DFT results

With PBEsol+DMFT, we obtain for the (001) facet of Ir-Co compound IrCo₂ [C2/m, no. 12] (film thickness 11.6 Å) an electronic specific-heat coefficient γ of 41.37 mJ/(mol K²).
With r²SCAN, we obtain for YZr2Ru3 [P4/mmm] an energy above hull (E_hull) of 0.0 meV/atom, an E_coh per atom of 6.35 eV/atom, a density of states at the Fermi level of 0.31 per eV per atom, a bare Sommerfeld coefficient of 4.32 mJ/(mol K²) and a crystallographic density D_x of 8.80 g cm⁻³.
Calculations on the radium strontium nitride Ra₂SrN₂ [P3̄m1, no. 164] with r2SCAN+rVV10 yield an energy above hull (E_hull) of 17 meV/atom, an E_coh per atom of 3.51 eV/atom, a density of states at the Fermi level of 0.06 per eV per atom, a bare Sommerfeld coefficient of 0.65 mJ/(mol K²), a crystallographic density D_x of 7.02 g cm⁻³ and a SOC-corrected formation energy of -0.552 eV/atom.
With r²SCAN, we obtain for Pt9AgSn2 [P4/mmm] an energy above hull (E_hull) of 31 meV/atom, an E_coh per atom of 5.29 eV/atom, a density of states at the Fermi level of 0.80 per eV per atom, a bare Sommerfeld coefficient of 22.6 mJ/(mol K²), a crystallographic density D_x of 18.08 g cm⁻³ and a SOC-corrected formation energy of -0.214 eV/atom.
With PBEsol+DMFT, we obtain for the Y-Co-Ga compound Y₂Co₂Ga [C2/c, no. 15] an electronic specific-heat coefficient γ of 15.605 mJ/(mol K²).
With PBEsol+DMFT, we obtain for Cd2Fe3Ge [R-3m] an electronic specific-heat coefficient γ of 148.02 mJ/(mol K²).
Calculations on the zinc nickel oxide ZnNi₉O₁₀ [P1̄, no. 2] with r2SCAN+U yield a lattice vibrational entropy at 50 K of 10 J/(mol K), a lattice vibrational entropy at 100 K of 68 J/(mol K), a lattice vibrational entropy at 200 K of 232 J/(mol K), a lattice vibrational entropy at 298 K of 380 J/(mol K), a lattice vibrational entropy at 600 K of 690 J/(mol K) and a lattice vibrational entropy at 1000 K of 936 J/(mol K).
With r²SCAN, we obtain for the gold antimonide Au₈Sb [I4/mmm, no. 139] an energy above hull (E_hull) of 70 meV/atom, an E_coh per atom of 3.26 eV/atom, a density of states at the Fermi level of 0.30 per eV per atom, a bare Sommerfeld coefficient of 6.30 mJ/(mol K²), a crystallographic density D_x of 17.07 g cm⁻³ and a SOC-corrected formation energy of 0.067 eV/atom.
Calculations on the tantalum tungsten boride Ta₂W₂B [Cmcm, no. 63] with a learned potential, harmonic, on a structure that the potential relaxed and DFT didn't yield a first phononic band gap edge ratio from a machine-learned interatomic potential (upper/lower, 1 when there is no gap) of 2.24, a MLIP zero-point energy E_ZPE of 45.7 meV/atom and a vibrational entropy at 298 K from a machine-learning potential of 136.0 J/(mol K).
With PET-OMAD-S (machine-learned potential), we obtain for hexagonal close-packed Ir an absolute entropy at 298.15 K of 35.53 J/(mol K). Experimentally, Ir (fcc, Fm-3m) has a standard entropy of 35.48 J/(mol K) (298.15 K).
Calculations on HfCoGe [Pnma] with PBEsol+DMFT yield an electronic specific-heat coefficient γ of 6.579 mJ/(mol K²).
With PBEsol+DMFT, we obtain for NiB [Pnma] an electronic specific-heat coefficient γ of 2.078 mJ/(mol K²).
Calculations on the Y-Cu-Zn compound Y₂CuZn [Fm3̄m, no. 225] with r²SCAN yield an energy above hull (E_hull) of 23 meV/atom, an E_coh per atom of 3.69 eV/atom, a density of states at the Fermi level of 0.72 per eV per atom, a bare Sommerfeld coefficient of 6.80 mJ/(mol K²) and a crystallographic density D_x of 5.86 g cm⁻³.
Calculations on Ti₃GeN₂ [P6₃/mmc, no. 194] (-2.25% (112̄0) biaxial strain) with PBEsol+DMFT yield an electronic specific-heat coefficient γ of 7.542 mJ/(mol K²).
With r2SCAN+rVV10, we obtain for La3Se2S [I4/mmm] an energy above hull (E_hull) of 12 meV/atom, an E_coh per atom of 5.86 eV/atom, a density of states at the Fermi level of 0.61 per eV per atom, a bare Sommerfeld coefficient of 8.58 mJ/(mol K²) and a crystallographic density D_x of 6.18 g cm⁻³.
Calculations on Ba8SrIn4N [I4/m] with r²SCAN yield an energy above hull (E_hull) of 24 meV/atom, an E_coh per atom of 2.80 eV/atom, a density of states at the Fermi level of 0.66 per eV per atom, a bare Sommerfeld coefficient of 22.0 mJ/(mol K²) and a crystallographic density D_x of 4.76 g cm⁻³.